{"compound": "tetragonal Cu8O7", "space_group": "I-4m2, no. 119", "method": "r2SCAN", "net magnetic moment [μB per formula unit]": 0.00}
{"compound": "Gd6Mg2Zn", "space_group": "P-62m", "method": "PBE", "net magnetic moment [μB per formula unit]": 0.00}
{"compound": "tetragonal GaKSe2", "space_group": "I4/mcm, no. 140", "method": "PBE", "net magnetic moment [μB per formula unit]": 0.00}
{"compound": "rhombohedral Mg4CaTe5", "space_group": "R-3m, no. 166", "method": "r²SCAN+rVV10", "net magnetic moment [μB per formula unit]": 0.00}
{"compound": "D019 GaFe3", "space_group": "P6_3/mmc, no. 194", "method": "r2SCAN", "net magnetic moment [μB per formula unit]": 7.10}
{"compound": "CsScMnBr6", "space_group": "P312", "method": "MS1", "remark": "another spin order may be lower", "net magnetic moment [μB per formula unit]": 5.00}
{"compound": "CaTi2O4-type Cr2FeO4", "method": "r²SCAN+U", "net magnetic moment [μB per formula unit]": 0.00}
{"compound": "monoclinic Sn2Zn2Sb3As", "space_group": "C2, no. 5", "method": "r2SCAN", "net magnetic moment [μB per formula unit]": 0.00}
{"compound": "orthorhombic CrZrSi", "space_group": "Pnma, no. 62", "method": "PBE", "net magnetic moment [μB per formula unit]": 0.00}
{"compound": "KNaEuNbO5", "space_group": "P4/nmm", "method": "r2SCAN", "net magnetic moment [μB per formula unit]": 0.00}
{"compound": "trigonal Al2Os3Mo", "space_group": "P-3m1, no. 164", "method": "r2SCAN", "net magnetic moment [μB per formula unit]": 0.00}
{"compound": "trigonal FeAgCs2F6", "space_group": "P-3m1, no. 164", "method": "PBE+U", "remark": "another spin order may be lower", "net magnetic moment [μB per formula unit]": 1.67}
{"compound": "rhombohedral AlNiSi", "space_group": "R-3m, no. 166", "method": "r2SCAN", "net magnetic moment [μB per formula unit]": 0.00}
{"compound": "cubic ReTiK2O6", "space_group": "Fm-3m, no. 225", "method": "PBE", "net magnetic moment [μB per formula unit]": 0.00}
{"compound": "Tl2BiF5", "space_group": "Fmm2", "method": "vdW-DF-cx", "net magnetic moment [μB per formula unit]": 0.00}
{"compound": "tetragonal AlRuLa2O6", "space_group": "P4/mmm, no. 123", "method": "PBE", "remark": "doubtful; another spin order may be lower", "net magnetic moment [μB per formula unit]": 0.58}
{"compound": "orthorhombic BiAgPdNi5", "space_group": "Amm2, no. 38", "method": "r²SCAN+rVV10", "remark": "another spin order may be lower", "net magnetic moment [μB per formula unit]": 2.03}
{"compound": "orthorhombic PuInSc2O8", "space_group": "Cmmm, no. 65", "method": "r²SCAN+U", "net magnetic moment [μB per formula unit]": 0.00}
{"compound": "tetragonal Hf5Sc18LaN24", "space_group": "I4/mmm, no. 139", "method": "PBEsol", "net magnetic moment [μB per formula unit]": 0.00}
{"compound": "rhombohedral Pd4La3", "space_group": "R-3, no. 148", "method": "r²SCAN+rVV10", "net magnetic moment [μB per formula unit]": 0.00}
{"compound": "tetragonal ErPSe4", "space_group": "I4_1/amd, no. 141", "method": "HSE06", "remark": "another spin order may be lower", "net magnetic moment [μB per formula unit]": 3.0}
{"compound": "monoclinic Mn2SeO4F2", "space_group": "C2/c, no. 15", "method": "PBE+U", "net magnetic moment [μB per formula unit]": 0.00}
{"compound": "tetragonal PdRhFe", "space_group": "P4/nmm, no. 129", "method": "PBEsol+SOC", "remark": "another spin order may be lower", "net magnetic moment [μB per formula unit]": 3.05}
{"compound": "monoclinic KIF4", "space_group": "C2/m, no. 12", "method": "PBE0", "net magnetic moment [μB per formula unit]": 0.00}